Calculations on ScRhAgAu (Pmmm) with r2SCAN yield an elastic constant C44 of 80.2 GPa, an elastic constant C55 of 87.6 GPa and an elastic constant C66 of 62.0 GPa.